We ran r2SCAN+rVV10 on TeSe [P1] (at 300 K) and found that its frequency below which heat is carried in 100 nm grains (50%) is 35 cm-1 and its frequency below which heat is carried in 100 nm grains (90%) is 58 cm-1.
We ran r2SCAN on ordered Mg₀.₇₅Cd₀.₁₂₅Zn₀.₁₂₅O [P4/mmm] (at a temperature of 600 K) and found that its frequency below which heat is carried in 100 nm grains (50%) is 109 cm-1 and its frequency below which heat is carried in 100 nm grains (90%) is 367 cm-1.
We ran r2SCAN+U on VNaSi₂O₆ pyroxene (at a temperature of 600 K) and found that its frequency below which heat is carried in 100 nm grains (50%) is 107 cm-1 and its frequency below which heat is carried in 100 nm grains (90%) is 478 cm-1.
When BaBOF3 [P21/c] (at 300 K) is calculated with r2SCAN, the frequency below which heat is carried in 100 nm grains (50%) is 87 cm-1 and the frequency below which heat is carried in 100 nm grains (90%) is 521 cm-1.